CO2 in Pbcn was studied in r²SCAN+D3(BJ)-ATM, where its energy relative to the Pa-3 structure equals 13.12 meV/atom.
Within DFT-r2SCAN, TaW3Mo8 in Immm, #71 is found to have a mean Bader basin volume (Ta) of 14.6 Å³, a mean Bader basin volume (W) of 17.0 Å³ and a mean Bader basin volume (Mo) of 15.6 Å³.
BaY2CuO5 in Pnma, #62 was studied in r²SCAN+U, where its field gradient Vzz (Ba) equals 11.4 ×10²¹ V/m², its field gradient's asymmetry (Ba) equals 0.01, its quadrupole coupling size (Ba) equals 64.8 MHz, its highest NQR line (Ba) equals 32.4 MHz, its field gradient Vzz (Cu) equals -13.5 ×10²¹ V/m² and its field gradient's asymmetry (Cu) equals 0.02.
AgCuCr4Se8 in F-43m was studied in DFT-r2SCAN, where its formation energy equals -0.7 eV per atom.